Calculated properties

LaFe2Si (C2/m) | HSE06 hybrid DFT (remark: doubtful) | cell volume V (Z = 2) 159.4 Å³
RbAgH2I4 (I222) | optB88-vdW | volume of the conventional unit cell (16 atoms) 546.4 Å³
Fe4Ir2GaGe (P-4m2) | HSEsol | unit cell volume (8 atoms) 103.8 Å³ | volume per atom 12.98 Å³
Sr2YTaO6 (strontium yttrium tantalate) (I4/m) | HSE06 hybrid DFT | volume of the conventional unit cell (Z = 2) 282.0 Å³